Computed values

Calculations on Y2Co2CSi2 [C2/m] (at 1.5 GPa) with PET-OMat-S (machine-learned potential) (remark: without LO-TO splitting) yield a highest Γ-point phonon frequency of 865 cm⁻¹. Calculations on a C substitutional on P in AlPSeZn [R3m] with HSE06 yield a charge-state transition level (0/-) referenced to the VBM of 0.09 eV and a charge-state transition level (0/-) under the CBM of 2.82 eV. With r2SCAN, we obtain for Pt₃TiZn₂ [P4/mmm] a bare plasma frequency ω_pl of 4.55 eV, a root-mean-square Fermi velocity of 5.60 ×10⁵ m/s, an electrical resistivity times electron MFP of 14.9 ×10⁻¹⁶ Ω m², a plasma frequency along the direction where it is lowest of 4.46 eV, a maximum plasma energy ħω_p of 4.73 eV and a resistivity–mean free path product along the best axis of 14.5 ×10⁻¹⁶ Ω m². With r2SCAN, we obtain for Al₄Au₃Ca₂Si₂ [Cmmm] a bare conduction-electron plasma energy E_p of 5.22 eV, a minimum unscreened ħω_p over polarizations of 3.66 eV, a lowest plasmon energy of 14.26 eV, a plasmonic figure of merit −ε′/ε″ at 633 nm of 0.39, a fraction of incident sunlight absorbed by an opaque specimen of 41 % and a visible light transmittance of a 10 nm film of 46 %.